Calculated properties

strained cells' stresses (r²SCAN) run on zinc-blende BePo (F-43m), temperature: 600, bands: hse06, carriers: holes, doping: 19 finished: P-wave modulus (AMSET input) = 97 GPa